Computed values

tetragonal magnesium orthogermanate (Mg2GeO4) (space group I-42m, #121) by AM05 => unit cell volume (Z = 2) 192.1 Å³
LaTb2Se4 (space group I-42d) by r2SCAN+rVV10 => unit cell volume 683.5 Å³, number of formula units Z 4
LaOBr (space group P4/nmm) by BEEF-vdW => unit cell volume (Z = 2) 147.2 Å³, volume per atom 24.53 Å³
Zr2Ni3 (space group Cmce) by r2SCAN => unit cell volume 303.6 Å³, number of formula units Z 4
tetragonal NiOsSc2 (space group P4/mmm, #123) by PET-OMat-S (machine-learned potential) => unit cell volume (Z = 1) 65.47 Å³
orthorhombic In5Al3 (space group Amm2, #38) by PET-MAD-S 1.6 (machine-learned potential) => unit cell volume 356.7 Å³, number of formula units Z 2
rhombohedral PaHTeS (space group R3m, #160) by r2SCAN+rVV10 => unit cell volume (hexagonal axes) 268.0 Å³, number of formula units Z 3, volume per atom 22.33 Å³
tetragonal Nb5Zr2 (space group I4/mmm, #139) by PBEsol => unit cell volume (Z = 2) 262.9 Å³, volume per atom 18.78 Å³
Co6Pd (space group R-3m) by MEAM (force field) => unit cell volume (hexagonal axes) 245.9 Å³, number of formula units Z 3
trigonal AlGeO3 (space group P-31m, #162) by SevenNet-l3i5 (machine-learned potential) => unit cell volume (10 atoms) 120.7 Å³
monoclinic calcium pyroantimonate (Ca2Sb2O7) (space group C2/m, #12) by mBEEF (remark: doubtful: the cell isn't fully relaxed) => unit cell volume 363.3 Å³, number of formula units Z 2, volume per atom 16.52 Å³
monoclinic La3NI3 (space group P2_1/m, #11) by r2SCAN+rVV10 => unit cell volume (Z = 2) 434.0 Å³
Mg4Te3Se (space group P-4m2) by r2SCAN+rVV10 => unit cell volume 251.1 Å³, number of atoms in the cell 8
AlLuO3 (space group R-3c) by SCAN => unit cell volume (hexagonal axes) 378.6 Å³, number of formula units Z 6
monoclinic CrInF3 (space group C2/m, #12) by r2SCAN+U+rVV10 => unit cell volume 306.8 Å³, number of atoms in the cell 20
orthorhombic Ta8B11 (space group Cmcm, #63) by r2SCAN => unit cell volume (Z = 4) 776.0 Å³
Co2Sc3AlO8 (space group P4332) by r2SCAN+U => unit cell volume (56 atoms) 632.8 Å³
hexagonal RuVP (space group P-62m, #189) by r2SCAN => unit cell volume (9 atoms) 119.0 Å³
monoclinic zinc tin nitride (ZnSnN2) (space group Cm, #8) by r2SCAN => unit cell volume (Z = 2) 109.0 Å³, volume per atom 13.63 Å³
rhombohedral EuMnC2O6 (space group R-3, #148) by r2SCAN+U => unit cell volume (hexagonal axes) 363.3 Å³, number of formula units Z 3
rhombohedral ZnHgTeSe (space group R3m, #160) by PBEsol => unit cell volume (hexagonal axes, 12 atoms) 340.1 Å³, volume per atom 28.34 Å³
rhombohedral lithium aluminate (LiAlO2) (space group R-3m, #166) by r2SCAN => unit cell volume (hexagonal axes, 12 atoms) 116.5 Å³
trigonal beryllium selenide (BeSe) (space group P-3m1, #164) by rev-vdW-DF2 => unit cell volume 73.68 Å³, number of atoms in the cell 4
cubic germanium disulfide (GeS2) (space group Fd-3m, #227) by r2SCAN => unit cell volume 940.3 Å³, number of formula units Z 16, volume per atom 19.59 Å³
rhombohedral ZnK4P2 (space group R-3m, #166) by HSEsol => unit cell volume (hexagonal axes, Z = 3) 701.2 Å³
orthorhombic Zn6Au3Ag2 (space group Cmmm, #65) by r2SCAN => unit cell volume 356.0 Å³, number of atoms in the cell 22, volume per atom 16.18 Å³
orthorhombic iron(III) selenide (Fe2Se3) (space group Cmc2_1, #36) by r2SCAN => unit cell volume 490.6 Å³, number of atoms in the cell 20
monoclinic SnAgSr2 (space group P2_1/m, #11) by WC => unit cell volume (8 atoms) 256.4 Å³, volume per atom 32.06 Å³
hexagonal InBGe (space group P6_3/mmc, #194) by r2SCAN+SOC => unit cell volume (Z = 2) 112.2 Å³
Ca2AlTaO6 (space group R-3) by MACE-MPA-0+D3(BJ) (machine-learned potential) => unit cell volume (hexagonal axes) 336.8 Å³, number of formula units Z 3
β-tantalum oxynitride by r2SCAN => unit cell volume 128.0 Å³, number of atoms in the cell 12, volume per atom 10.67 Å³
CsCl-type AuTm (space group Pm-3m, #221) by PBE => unit cell volume 44.82 Å³, number of formula units Z 1